DFT results

According to r2SCAN, Cs2NaIrF6 (cesium sodium iridium fluoride) in Fm-3m has a fraction of the positive contribution to thermal expansion canceled by modes with negative Grüneisen parameters at 300 K (r2SCAN) of 0.00 % and a classical-limit thermal pressure coefficient (r2SCAN) of 3.83 MPa/K.

According to r2SCAN, BaCuN (barium copper nitride) in C2/c has a fraction of the positive contribution to thermal expansion canceled by modes with negative Grüneisen parameters at 300 K (r2SCAN) of 1 % and a fully quasi-harmonic mean linear thermal expansivity at T = 300 K computed with r2SCAN of 12.9 ppm/°C.

At the r2SCAN level, MAX-phase niobium gallium carbide shows a fraction of the positive contribution to thermal expansion canceled by modes with negative Grüneisen parameters at 300 K (r2SCAN) of 0.00 % and a fully quasi-harmonic mean linear thermal expansivity at T = 300 K computed with r2SCAN of 7.1 ppm/°C.